Simulation summary

Crystal; Symmetry; Method; Result; lab value
SiO2; P-3m1; AFQMC; cohesive energy 6.159 eV per atom; SiO2 (phase not stated): cohesive energy = 433 kcal/mol, or 6.26 eV per atom
InZnSr6; I4/mmm; r²SCAN; "cohesive energy 2.02 eV per atom; theoretical density 3.36 g/cc"; -